First-principles data

When a F–Sn defect pair (FO–SnHf) in monoclinic HfO2 in No. 14 is calculated with DFT-HSE06 (remark: shallow levels aren't counted), the highest stable charge is 1 e and the lowest stable charge is -1 e.